Simulation summary

PBEsol run on Mn2FeGe, (110) film, about 8 Å thick, with V for the outermost Mn finished: density of states within about 0.2 eV of the Fermi level = 0.763 states/eV per atom, spin polarisation near the Fermi level = 23.83 %, largest spin moment on one atom = 2.192 μB
r2SCAN run on Hf3Pt2CuZn3 [P-62m] finished: field gradient Vzz (Cu) = 2.16 ×10²¹ V/m², field gradient's asymmetry (Cu) = 0.00